| crystal | symmetry | method | result |
|---|---|---|---|
| TaNiOs | Pnma, No. 62 | DFT-r2SCAN | cell volume (Z = 4) 169.4 Å³ |
| TiMo2Pt | P4_2/mmc, No. 131 | DFT-r2SCAN | cell volume 124.5 Å³; number of atoms in the cell 8 |
| Pd2BiSn | P-6m2, No. 187 | DFT-r2SCAN | cell volume (Z = 1) 85.33 Å³ |
| Bi6S2Se3Te4 | Cm, No. 8 | PBE+D3 | cell volume 932.7 Å³; number of formula units Z 2 |
| BiAsS3 | R3c, No. 161 | HSE06+D3 | cell volume (hexagonal axes, 30 atoms) 735.0 Å³ |
| Gd5Ge3C | P6_3/mcm, No. 193 | DFT-r2SCAN | cell volume (Z = 2) 418.9 Å³ |
| CdZnS2 | Pmn2_1, No. 31 | DFT-r2SCAN | cell volume 178.3 Å³; number of formula units Z 2 |
| full-Heusler Fe2CoGa | Fm-3m, No. 225 | DFT-r2SCAN | cell volume 193.1 Å³; number of formula units Z 4; volume per atom 12.07 Å³ |
| In2B4As3Sb3 | P3m1, No. 156 | r2SCAN+SOC | cell volume 246.4 Å³; number of atoms in the cell 12; volume per atom 20.53 Å³ |
| HZO | P-4m2, No. 115 | DFT-PBE | cell volume 68.49 Å³; number of atoms in the cell 6 |
| CoGaGeO5 | P-1 | r2SCAN+U | cell volume 325.1 Å³; number of atoms in the cell 32; volume per atom 10.16 Å³ |
| CoRuP | F-43m, No. 216 | DFT-r2SCAN | cell volume 151.9 Å³; number of atoms in the cell 12 |